Simulation summary

- Al$_2$Sn$_2$Sr [I4/mmm]: r²SCAN interband imaginary permittivity ε″ at 0.5 eV 33, interband imaginary permittivity ε″ at 0.75 eV 12, interband imaginary permittivity ε″ at 1 eV 6.4, interband imaginary permittivity ε″ at 1.25 eV 5.8, interband imaginary permittivity ε″ at 1.5 eV 5.6, interband imaginary permittivity ε″ at 2 eV 22
- Ga$_3$La$_2$Ni [Fmmm]: r²SCAN interband imaginary permittivity ε″ at 0.5 eV 78, interband imaginary permittivity ε″ at 0.75 eV 51, interband imaginary permittivity ε″ at 1 eV 31, interband imaginary permittivity ε″ at 1.25 eV 22, interband imaginary permittivity ε″ at 1.5 eV 13, interband imaginary permittivity ε″ at 2 eV 11
- Cu$_2$GaSr [P6$_3$/mmc]: r²SCAN interband imaginary permittivity ε″ at 0.5 eV 42, interband imaginary permittivity ε″ at 0.75 eV 18, interband imaginary permittivity ε″ at 1 eV 12, interband imaginary permittivity ε″ at 1.25 eV 13, interband imaginary permittivity ε″ at 1.5 eV 11, interband imaginary permittivity ε″ at 2 eV 6.9
- Al$_8$Au$_5$La$_2$Si$_2$ [Cmmm]: r²SCAN interband imaginary permittivity ε″ at 0.5 eV 73, interband imaginary permittivity ε″ at 0.75 eV 53, interband imaginary permittivity ε″ at 1 eV 37, interband imaginary permittivity ε″ at 1.25 eV 24, interband imaginary permittivity ε″ at 1.5 eV 13, interband imaginary permittivity ε″ at 2 eV 9.1
- Co$_3$Mn$_2$Zn [Cmmm]: r²SCAN interband imaginary permittivity ε″ at 0.5 eV 47, interband imaginary permittivity ε″ at 0.75 eV 32, interband imaginary permittivity ε″ at 1 eV 27, interband imaginary permittivity ε″ at 1.25 eV 22, interband imaginary permittivity ε″ at 1.5 eV 19, interband imaginary permittivity ε″ at 2 eV 16
- GaPd$_9$Sb$_2$ [P4/mmm]: r²SCAN interband imaginary permittivity ε″ at 3 eV 12, interband imaginary permittivity ε″ at 5 eV 6.8
- Au$_4$Ba$_3$Pd$_4$ [I$\bar{4}$3m]: r²SCAN interband imaginary permittivity ε″ at 0.5 eV 1.6, interband imaginary permittivity ε″ at 0.75 eV 19, interband imaginary permittivity ε″ at 1 eV 34, interband imaginary permittivity ε″ at 1.25 eV 33, interband imaginary permittivity ε″ at 1.5 eV 28, interband imaginary permittivity ε″ at 2 eV 18
- Ag$_4$Au$_5$Mg [P4/mmm]: r²SCAN interband imaginary permittivity ε″ at 3 eV 5.3, interband imaginary permittivity ε″ at 5 eV 4.1
- Pd2PtAu8 [C2/m]: r²SCAN interband imaginary permittivity ε″ at 0.5 eV 70, interband imaginary permittivity ε″ at 0.75 eV 22, interband imaginary permittivity ε″ at 1 eV 17, interband imaginary permittivity ε″ at 1.25 eV 19, interband imaginary permittivity ε″ at 1.5 eV 18, interband imaginary permittivity ε″ at 2 eV 15
- La2PtGa [P21/m]: r²SCAN interband imaginary permittivity ε″ at 3 eV 7.7, interband imaginary permittivity ε″ at 5 eV 8.0
- BaLi$_2$Mg$_2$Si$_2$ [R$\bar{3}$m]: r²SCAN interband imaginary permittivity ε″ at 0.5 eV 0.46, interband imaginary permittivity ε″ at 0.75 eV 0.35, interband imaginary permittivity ε″ at 1 eV 3.2, interband imaginary permittivity ε″ at 1.25 eV 12, interband imaginary permittivity ε″ at 1.5 eV 14, interband imaginary permittivity ε″ at 2 eV 15
- HfZn$_4$Zr$_5$ [P4/mmm]: r²SCAN interband imaginary permittivity ε″ at 3 eV 16, interband imaginary permittivity ε″ at 5 eV 8.5
- Cu$_2$Mg$_4$Y [Cmmm]: r²SCAN interband imaginary permittivity ε″ at 3 eV 9.9, interband imaginary permittivity ε″ at 5 eV 2.8
- Mn$_2$NbPt [P4/mmm]: r²SCAN interband imaginary permittivity ε″ at 3 eV 20, interband imaginary permittivity ε″ at 5 eV 9.3
- MgCu6In [Amm2]: r²SCAN interband imaginary permittivity ε″ at 3 eV 9.4, interband imaginary permittivity ε″ at 5 eV 5.6
- LaMg2GeSi [I4mm]: r²SCAN interband imaginary permittivity ε″ at 3 eV 14, interband imaginary permittivity ε″ at 5 eV 7.6
- Pd$_{12}$Sb$_3$Ti [P4/mmm]: r²SCAN interband imaginary permittivity ε″ at 0.5 eV 55, interband imaginary permittivity ε″ at 0.75 eV 46, interband imaginary permittivity ε″ at 1 eV 39, interband imaginary permittivity ε″ at 1.25 eV 29, interband imaginary permittivity ε″ at 1.5 eV 35, interband imaginary permittivity ε″ at 2 eV 33
- CNPTi$_3$ [P$\bar{3}$m1]: r²SCAN interband imaginary permittivity ε″ at 0.5 eV 100, interband imaginary permittivity ε″ at 0.75 eV 67, interband imaginary permittivity ε″ at 1 eV 48, interband imaginary permittivity ε″ at 1.25 eV 43, interband imaginary permittivity ε″ at 1.5 eV 29, interband imaginary permittivity ε″ at 2 eV 17
- C$_2$SSc$_4$Te [P$\bar{6}$m2]: r²SCAN interband imaginary permittivity ε″ at 0.5 eV 6.7, interband imaginary permittivity ε″ at 0.75 eV 8.5, interband imaginary permittivity ε″ at 1 eV 9.5, interband imaginary permittivity ε″ at 1.25 eV 6.4, interband imaginary permittivity ε″ at 1.5 eV 3.4, interband imaginary permittivity ε″ at 2 eV 7.9
- AgAl [Pmmn]: r²SCAN interband imaginary permittivity ε″ at 3 eV 14, interband imaginary permittivity ε″ at 5 eV 3.1
- Rh$_2$SnY [P4/mmm]: r²SCAN interband imaginary permittivity ε″ at 0.5 eV 34, interband imaginary permittivity ε″ at 0.75 eV 31, interband imaginary permittivity ε″ at 1 eV 23, interband imaginary permittivity ε″ at 1.25 eV 21, interband imaginary permittivity ε″ at 1.5 eV 22, interband imaginary permittivity ε″ at 2 eV 27
- BaBiRh [C2/m]: r2SCAN+rVV10 interband imaginary permittivity ε″ at 0.5 eV 15, interband imaginary permittivity ε″ at 0.75 eV 18, interband imaginary permittivity ε″ at 1 eV 27, interband imaginary permittivity ε″ at 1.25 eV 22, interband imaginary permittivity ε″ at 1.5 eV 18, interband imaginary permittivity ε″ at 2 eV 13
- Ca$_2$Cu$_3$Ga$_4$ [Fmmm]: r²SCAN interband imaginary permittivity ε″ at 0.5 eV 61, interband imaginary permittivity ε″ at 0.75 eV 55, interband imaginary permittivity ε″ at 1 eV 52, interband imaginary permittivity ε″ at 1.25 eV 48, interband imaginary permittivity ε″ at 1.5 eV 30, interband imaginary permittivity ε″ at 2 eV 16
- La4AgGeN [Cmcm]: r²SCAN interband imaginary permittivity ε″ at 3 eV 10, interband imaginary permittivity ε″ at 5 eV 6.1